Calculated properties

calcium carbide-I was studied in rev-vdW-DF2, where its unit-cell volume equals 93.62 Å³ and its number of formula units Z equals 2. CuAgBa₄O₆ (No. 63) was studied in r2SCAN+U, where its conventional cell volume (48 atoms) equals 847.7 Å³ and its volume per atom equals 17.66 Å³. Zn₃S₂Se (No. 119) was studied in r2SCAN, where its cell volume equals 246.8 Å³, its number of atoms in the cell equals 12 and its volume per atom equals 20.57 Å³. Within PET-OMat (a learned potential that was trained on PBE), at its own relaxed structure and not DFT's, wurtzite CdSe (P63mc) is found to have a unit cell volume of 119.6 Å³, a number of atoms in the cell of 4 and a volume per atom of 29.90 Å³. Ag2Cu7Sn2Bi (P3m1) was studied in PBE, where its cell volume equals 196.5 Å³, its number of formula units Z equals 1 and its volume per atom equals 16.38 Å³. K3YI6 (R-3) was studied in HSE06, where its cell volume (hexagonal axes) equals 1463 Å³ and its number of formula units Z equals 3. Within r2SCAN, RbBa2Sr2Ca2H5S4 (C2/m) is found to have a cell volume V of 1504 Å³ and a number of atoms in the cell of 64. Within HSEsol, Ag2Sn3 (P-3m1) is found to have a unit-cell volume (5 atoms) of 118.5 Å³.